{"compound": "Nb3Ti2Mo4", "space_group": "P-3m1", "method": "DFT (PBEsol)", "cell volume (Z = 1) [Å³]": 144.2}